According to r2SCAN + SOC, mobile holes (h⁺) in hexagonal LiTcO4·3H2O in P63mc (remark: The holes are so heavy that they may hop rather than move in bands, which the calculation assumes) has a maximum power factor per unit relaxation time (PF/τ) at room temperature of 11 ×10¹⁰ W/(m K² s), a maximum power factor per unit relaxation time (PF/τ) at 600 K of 17 ×10¹⁰ W/(m K² s) and a maximum power factor per unit relaxation time (PF/τ) at 900 K of 18 ×10¹⁰ W/(m K² s).

At the HSE06 hybrid DFT level, Nb15Co in Cmmm (-1.6% uniaxial strain along [010]) shows a calculated VBM–CBM gap of 0.00 eV.